{"compound": "Be5Pt", "space_group": "F-43m", "method": "LDA", "lowest ω_opt(Γ) (< 0 if imaginary) [cm^-1]": 288.4, "mean linear thermal expansivity at 300 K [10⁻⁶/K]": 9.348, "heat-capacity-weighted average of the mode Grüneisen parameters at 300 K": 1.592, "CP(T = 300 K) [J/(mol K)]": 101.58, "absolute entropy at 298.15 K [J/(mol K)]": 81.42}
{"compound": "antifluorite dipotassium selenide (K2Se)", "method": "GGA-PBEsol", "lowest ω_opt(Γ) (< 0 if imaginary) [cm^-1]": 120.8, "mean linear thermal expansivity at 300 K [10⁻⁶/K]": 27.72, "heat-capacity-weighted average of the mode Grüneisen parameters at 300 K": 1.324, "CP(T = 300 K) [J/(mol K)]": 75.63, "absolute entropy at 298.15 K [J/(mol K)]": 133.14}
{"compound": "D022 TiAl3", "space_group": "I4/mmm", "method": "GGA-PBEsol", "lowest ω_opt(Γ) (< 0 if imaginary) [cm^-1]": 202.6, "mean linear thermal expansivity at 300 K [10⁻⁶/K]": 10.55, "α⊥c(300 K) [10⁻⁶/K]": 10.59, "CTE ∥ c at 300 K [10⁻⁶/K]": 10.46, "heat-capacity-weighted average of the mode Grüneisen parameters at 300 K": 1.493, "CP(T = 300 K) [J/(mol K)]": 89.92, "measured": "linear thermal expansion coefficient 13.5 10⁻⁶/K, linear thermal expansion coefficient 10.65 10⁻⁶/K (293 to 1143 K), heat capacity 98.38 J/(mol K) (298 K)"}
{"compound": "ScAl2N3", "space_group": "No. 156", "method": "PET-OMAD-S (machine-learned potential)", "lowest ω_opt(Γ) (< 0 if imaginary) [cm^-1]": 128.7, "mean linear thermal expansivity at 300 K [10⁻⁶/K]": 3.484, "α⊥c(300 K) [10⁻⁶/K]": 4.710, "CTE ∥ c at 300 K [10⁻⁶/K]": 1.031, "heat-capacity-weighted average of the mode Grüneisen parameters at 300 K": 0.756, "CP(T = 300 K) [J/(mol K)]": 100.50}
{"compound": "Cu3Au-type Pt3Sn", "system": "at 9 GPa", "method": "GGA-PBEsol", "lowest ω_opt(Γ) (< 0 if imaginary) [cm^-1]": 102.3, "mean linear thermal expansivity at 300 K [10⁻⁶/K]": 8.844, "heat-capacity-weighted average of the mode Grüneisen parameters at 300 K": 2.834, "CP(T = 300 K) [J/(mol K)]": 99.64, "absolute entropy at 298.15 K [J/(mol K)]": 163.72}
{"compound": "tetragonal palladous oxide (PdO)", "space_group": "No. 131", "method": "PET-OMAD-S (machine-learned potential)", "lowest ω_opt(Γ) (< 0 if imaginary) [cm^-1]": 157.3, "mean linear thermal expansivity at 300 K [10⁻⁶/K]": 5.683, "α⊥c(300 K) [10⁻⁶/K]": 5.342, "CTE ∥ c at 300 K [10⁻⁶/K]": 6.365, "heat-capacity-weighted average of the mode Grüneisen parameters at 300 K": 1.014, "CP(T = 300 K) [J/(mol K)]": 38.92, "measured": "linear thermal expansion coefficient 6.7 10⁻⁶/K (tetragonal, along a, 293 to 1023 K), linear thermal expansion coefficient 7.7 10⁻⁶/K (tetragonal, along c, 293 to 1023 K), heat capacity 31.4 J/(mol K) (298 K)"}
{"compound": "L21 ScCu2Al", "method": "GGA-PBEsol", "lowest ω_opt(Γ) (< 0 if imaginary) [cm^-1]": 116.9, "mean linear thermal expansivity at 300 K [10⁻⁶/K]": 13.82, "heat-capacity-weighted average of the mode Grüneisen parameters at 300 K": 1.814, "CP(T = 300 K) [J/(mol K)]": 95.72, "absolute entropy at 298.15 K [J/(mol K)]": 126.88}
{"compound": "fluorite-type PtIn2", "method": "PET-OMAD-S (machine-learned potential)", "lowest ω_opt(Γ) (< 0 if imaginary) [cm^-1]": 134.9, "mean linear thermal expansivity at 300 K [10⁻⁶/K]": 12.46, "heat-capacity-weighted average of the mode Grüneisen parameters at 300 K": 1.969, "CP(T = 300 K) [J/(mol K)]": 74.55, "absolute entropy at 298.15 K [J/(mol K)]": 129.75}